Simulation summary

## LaCo3SiB [P6/mmm]
r2SCAN results
bulk modulus: 174 GPa

## Sc2MgZn16 [R3m]
r2SCAN results
bulk modulus: 94 GPa

## V2Ni [Fmmm]
MEAM (force field) results
remark: doubtful: it relaxed to a cell whose proportions differ from the given one's by over 8%
bulk modulus: 177 GPa

## Y6ZnSi2 [Immm]
r2SCAN results
bulk modulus: 60 GPa

## Ni3B7O13I [F-43c]
r2SCAN+U results
bulk modulus: 171 GPa

## Mg4Mo2O9 [C2/c]
r2SCAN+U results
bulk modulus: 156 GPa

## Ba2Pd [Pnma]
PBEsol results
bulk modulus: 22 GPa

## CaPbSn2O6 [Amm2]
MACE-MPA-0 (machine-learned potential) results
bulk modulus: 75 GPa

## CaZrIrO6 [P-31c]
r2SCAN results
bulk modulus: 105 GPa

## CaTi2SnO6 [Amm2]
r2SCAN results
bulk modulus: 95 GPa

## Ca6SnSiNF [F-43m]
PET-MAD-S 1.6 (machine-learned potential) results
bulk modulus: 50 GPa

## Ta3NbW2Mo2 [I4mm]
HSE06 results
bulk modulus: 253 GPa